compound, space group, case, functional, remark, formation energy from the elements [eV/atom]
Fe5Al3, Pmmm, -, DFT-r2SCAN, -, -0.18
TiAu2Zn, P4/mmm, -, DFT-r2SCAN, -, -0.35
YNiZn4, "P6_3/mmc, hexagonal", -, DFT-r2SCAN, -, -0.38
CrAl2, "Cmcm, orthorhombic", -, DFT-r2SCAN, -, -0.13
Pd4Al3Ge, "R3, rhombohedral", -, DFT-r2SCAN, -, -0.78
BaPdPt2O6, "Cmmm, orthorhombic", -, DFT-PBEsol, -, -0.99
TaPd2P2, P-3m1, -, DFT-PBEsol, -, -0.52
K2Nd(NO3)5·2H2O, "Fdd2, orthorhombic", -, DFT-r2SCAN, -, -1.06
Ba2SrZn2P4, C2/m, -, r2SCAN+rVV10, -, -1.04
Pd5ZnAl6, "P2/m, monoclinic", -, DFT-r2SCAN, -, -0.74
Sr2BN2I, "R-3m, rhombohedral", -, revTPSS, -, -1.34
HfTiI5Br, "Amm2, orthorhombic", 2 + 2 superlattice, r2SCAN+D3(BJ), doubtful: it includes the strain energy of another functional's geometry, -1.34
WZrTa2Ge2, "I4mm, tetragonal", -, DFT-PBEsol, -, -0.26
NbS2Br2, "C2/m, monoclinic", -, r2SCAN+rVV10, -, -1.01
Ni2Pd, "Immm, orthorhombic", -, DFT-r2SCAN, -, 0.04
Sc5Ag4Cd, P4/mmm, -, r2SCAN-L, -, -0.22